Computed values

[r2SCAN+rVV10 and r2SCAN] CaBi2Te4 (space group R-3m): frequency ω of the strongest infrared-active mode = 55 cm⁻¹, IR intensity of the most intense mode = 675 km/mol, total IR intensity = 2402 km/mol, maximum polar LO phonon wavenumber = 221 cm⁻¹
[DFT (r2SCAN)] Ca₂CuGe (space group P2₁/m, monoclinic) (remark: metallic, and in good metals electrons carry most of the heat): Pugh's ductility index (B/G) = 1.55, longitudinal wave velocity = 4.60 km s⁻¹, shear wave velocity = 2.71 km s⁻¹, mean acoustic wave velocity = 3.00 km s⁻¹, Debye temperature = 308 K, minimum phonon thermal conductivity = 0.66 W m⁻¹ K⁻¹
[DFT (r2SCAN)] Rh₃Sb₂As₂ (space group P2₁/c, monoclinic): minimum rhodium–arsenic bond distance d_min = 2.41 Å, minimum rhodium–antimony bond distance d_min = 2.62 Å
[DFT (r2SCAN)] Pd₂PtSn₄ (space group R3̄m, rhombohedral): Pd 4d PDOS at EF (states/eV/Pd atom) = 0.18, Pt 5d PDOS at EF (states/eV/Pt atom) = 0.22, Sn 5s PDOS at EF (states/eV/Sn atom) = 0.075, Sn 5p PDOS at EF (states/eV/Sn atom) = 0.31
[HSE06+BSE] MgHfO₃ (space group R3̄, rhombohedral): EB of the lowest-lying direct exciton = 0.997 eV, optical gap (lowest bright exciton) = 5.862 eV, index of refraction at 589 nm (excitons included) = 2.030
[DFT (r2SCAN)] Ni₃Cu₂Zn₂ (space group C2/m, monoclinic): DOS(EF) = 0.59 per eV per atom
[DFT (r2SCAN)] InTi₅Se₂S₆ (space group C2/m, monoclinic): C44 = 40.2 GPa, C55 = 35.3 GPa, C66 = 43.6 GPa, C15 = 1.2 GPa, C25 = 3.9 GPa, C35 = 13.2 GPa
[r2SCAN+rVV10] SrCuScTe2Se (space group Cmcm) (remark: without LO-TO splitting): highest optical phonon frequency at Γ = 235 cm⁻¹
[DFT (r2SCAN)] YPd₁₄Sb (space group P4/mmm, tetragonal): CIE 1976 lightness = 81, CIE a* = 0.00, CIELAB b* = 6, CIELAB chroma = 6
[a model fitted to full electron-phonon transport (PBEsol, on bands fitted to HSE06's)] Sr2PbO4-type Cd₂SnO₄, carriers: electrons: peak directionally averaged thermoelectric power factor for electrons, predicted by a model fit to full matrix elements = 3.6 μW/(cm K²)
[r2SCAN+rVV10] Ca₁₀Bi₄O₃ (space group I4/mmm, tetragonal): unscreened free-carrier plasma energy ħω_p = 2.12 eV, minimum unscreened plasma energy over polarizations = 0.70 eV, energy of the lowest-lying plasmon = 8.69 eV, solar absorptivity of the opaque material = 69 %, T_lum (film thickness 10 nm) = 75 %, hyperbolic bandwidth = 0.00 eV
[DFT (r2SCAN)] La₂Ni₃RhSn₄ (space group P4̄m2, tetragonal): n(Rh 4d) per atom summed over filled states = 8.4, mean energy of the filled rhodium 4d states measured from the Fermi level = -2.45 eV, n(Sn 5s) per atom summed over filled states = 1.4, mean energy of the filled tin 5s states measured from the Fermi level = -7.75 eV, n(Sn 5p) per atom summed over filled states = 2.8, mean energy of the filled tin 5p states measured from the Fermi level = -2.92 eV
[r2SCAN with HSE06 band edges] Cu2InAlSe4 (space group I-42m), Co on Cu's site, in the growth that favours it most (remark: further charges may be stable): ΔEf(q = +1) with the Fermi energy at the VBM = -0.50 eV, ΔEf(q = 0) with the Fermi energy at the VBM = 0.46 eV
[r2SCAN+rVV10] Hg2SnSiAs4 (space group I-4), neutral Si vacancy, Si-rich: formation enthalpy = 1.45 eV
[r2SCAN + spin-orbit coupling] CuTaS₃ (space group Pnma, orthorhombic), electron carriers (remark: The undoped crystal's own electrons and holes change the coefficient by 10 μV/K or more up to 10¹⁹ per cm³ at 600 K and up to 10²⁰ at 900 K, and the second set's often at heavier doping and lower temperature too. Those values hang on the gap, and on giving electrons and holes the same relaxation time. r2SCAN usually makes a gap too narrow): (PF/τ)_max (300 K) = 11 ×10¹⁰ W/(m K² s), (PF/τ)_max (600 K) = 22 ×10¹⁰ W/(m K² s), (PF/τ)_max (900 K) = 34 ×10¹⁰ W/(m K² s)
[r2SCAN+U] NiIrSbO6 (space group P42nm): vibrational free energy at 50 K = 75 meV/atom, vibrational free energy at 100 K = 74 meV/atom, vibrational free energy at 200 K = 67 meV/atom, vibrational free energy at 298 K = 53 meV/atom, vibrational free energy at 600 K = -23 meV/atom, vibrational free energy at 1000 K = -178 meV/atom
[DFT (r2SCAN)] a-Ge₀.₁₃Si₀.₁₄Te₀.₆₁Se₀.₁₂ (remark: a learned potential made the glass): total dielectric constant (electronic + ionic) = 17.090
[DFT (r2SCAN)] In₄N₃P (space group P3m1, trigonal): softest optical mode frequency at q = 0 (negative if unstable) = 45.21 cm⁻¹
[r2SCAN+rVV10] Mg2TlSn2As5 (space group C222), (100) surface (remark: may be polar): specific surface energy = 0.76 J/m²
[DFT (r2SCAN)] Sc4MgCu (space group P4/mmm): DOS(EF) = 0.73 per eV per atom
[r2SCAN+rVV10] KH₂SeI (space group Pmma, orthorhombic): energy above the convex hull = 42 meV/atom, cohesive energy (E_coh) = 2.59 eV/atom, crystal density = 2.68 g/cm3, formation energy with SOC = -0.636 eV/atom
[DFT (r2SCAN)] Fe₂Co₃Ga (space group P3̄m1, trigonal): volume = 11.4 Å^3/atom
[r2SCAN+U] UPu₆O₁₂ (space group R3̄, rhombohedral): minimum uranium–oxygen bond distance d_min = 2.17 Å, minimum plutonium–oxygen bond distance d_min = 2.29 Å
[DFT (r2SCAN)] CaBiO₃ (space group R3, rhombohedral), at 600 K: median mean free path Λ of thermal energy carriers = 25 nm, thermal-conductivity-weighted median phonon group velocity = 2.4 km s⁻¹, τ_median of heat-conducting phonons = 8.2 ps
[DFT (r2SCAN)] NaAlTe2 (space group Pmc21), (010) surface: surface ionization potential = 4.36 eV
[r2SCAN+rVV10 with HSE06 band edges] ZrTe(101̄0) [P6̄m2]/Mg₂Sn(110) [Fm3̄m] stack (remark: this method failed a lab check: a barrier's change between two metals on one substrate): n-type SBH = 0.164 eV, p-type SBH = -0.123 eV
[DFT (r2SCAN)] MnCr₂Se₄ (space group C2/m, monoclinic), at 300 K: 50% thermal conductivity accumulation frequency = 63 cm⁻¹, 90% thermal conductivity accumulation frequency = 130 cm⁻¹
[r2SCAN shifted to the HSE06 gap] RbNiRhS3 (space group P21/m): calculated onset energy in excess of the band gap Eg = 0.33 eV, photon energy hν at the 10 per micron onset of direct absorption = 2.25 eV, optical absorption coefficient for vertical transitions at a wavelength of 589 nm = 3.3 per μm, ideal solar cell efficiency for a 0.5 μm thick absorber with direct absorption only = 17.0 %
[r2SCAN+rVV10] zinc-blende Ge₀.₅Si₀.₅ (space group F4̄3m, cubic), (110) surface plane: specific surface energy = 1.58 J/m²
[EAM (force field)] ZrTiTa₄Mo₆ (space group C2/m, monoclinic), at 5 GPa (remark: without LO-TO splitting): highest optical phonon frequency at Γ = 284 cm⁻¹
[DFT (r2SCAN)] Sr₄Pd₂Au (space group Cm, monoclinic): maximum ρλ over the transport axes = 59.7 ×10⁻¹⁶ Ω m²
[DFT (r2SCAN)] ScCoSi (space group P4/nmm) (remark: without LO-TO splitting): highest optical phonon frequency at Γ = 393 cm⁻¹